DFT results

1. GdU2O5F [Imm2]: DFT-r2SCAN conventional cell volume 246.8 Å³, number of atoms in the cell 18
2. rocksalt GeC: GFN1-xTB (tight binding) unit cell volume (8 atoms) 84.97 Å³
3. Sn3GeO8 [Cmmm]: rigid-ion Morse (force field) conventional cell volume 270.8 Å³, number of formula units Z 2
4. C20H16Cl4 [P-1]: r2SCAN+rVV10 unit cell volume 798.4 Å³, number of formula units Z 2
5. LiSrGdTe3 [Cmcm]: DFT-PBE unit-cell volume 757.9 Å³, number of formula units Z 4, volume per atom 31.58 Å³
6. Ru3Ga [P63/mmc]: DFT-r2SCAN cell volume V (Z = 2) 109.6 Å³
7. CaSn2 [P63mc]: DFT-r2SCAN unit cell volume (6 atoms) 185.2 Å³
8. IrGe [Pnma]: vdW-DF3-opt2 unit cell volume 126.2 Å³, number of atoms in the cell 8, volume per atom 15.78 Å³
9. Fe2VF6 [P42/mnm]: DFT-r2SCAN volume of the unit cell 218.0 Å³, number of formula units Z 2
10. B2 TiAl [Pm-3m]: DFT-PBEsol volume of the conventional unit cell (Z = 1) 31.48 Å³
11. Ba2B3S6Cl [R32]: DFT-HSE06 conventional cell volume (hexagonal axes, Z = 6) 2084 Å³
12. Ba2RuCuGa6 [R-3m]: DFT-r2SCAN volume of the unit cell (hexagonal axes) 658.8 Å³, number of formula units Z 3, volume per atom 21.96 Å³
13. Ni8PdS8 [Fm-3m]: DFT-r2SCAN volume of the conventional unit cell (Z = 4) 1036 Å³, volume per atom 15.24 Å³
14. scheelite-type AgO4I: DFT-PBEsol volume of the conventional unit cell 327.9 Å³, number of formula units Z 4
15. HgBF4 [Pmm2]: DFT-r2SCAN cell volume (Z = 2) 182.2 Å³
16. scheelite-type HfSiO4: CHGNet 0.3.0 (machine-learned potential) unit cell volume (Z = 4) 237.3 Å³, volume per atom 9.889 Å³